Computed values

| Formula | Symmetry | Method | Remark | Net magnetic moment [μB/formula unit] |
|---|---|---|---|---|
| Y6BeC5 | P63/mcm | r2SCAN+rVV10 | - | 0.00 |
| trigonal NaAgSbBr6 | P312 | r2SCAN+rVV10 | - | 0.70 |
| cubic TaFe4Hg | F-43m | GGA-PBEsol | another spin order may be lower | 6.14 |
| orthorhombic MnCr2VO8 | Imm2 | r2SCAN+U | - | 8.00 |
| orthorhombic V2Mn3Ga | Cmmm | r²SCAN | - | 4.22 |
| La2O2(O2) | C2/m | r²SCAN | - | 0.00 |
| monoclinic ZnBe2Te3 | Cc | r2SCAN+rVV10 | - | 0.00 |
| triclinic Ba7Fe(BO3)6 | P-1 | r²SCAN | - | 4.00 |
| tetragonal Sc2TiIn3 | P4/mmm | N12 | - | 0.00 |
| monoclinic LiLaBi4O12 | P21/m | r2SCAN+rVV10 | - | 0.00 |
| SnSb2Se3S | Pm | r2SCAN+rVV10 | - | 0.00 |
| TmPt3 | Pm-3m | vdW-DF3-opt2 | 4f moments left out | 0.00 |
| tetragonal MgCuSi | P4/nmm | r²SCAN | - | 0.00 |
| Nb2CBi | P-3m1 | r²SCAN | - | 0.00 |
| Fe2CoNi | F-43m | r²SCAN | - | 8.31 |
| orthorhombic FeCo2Ga4 | Cmmm | r²SCAN | - | 0.92 |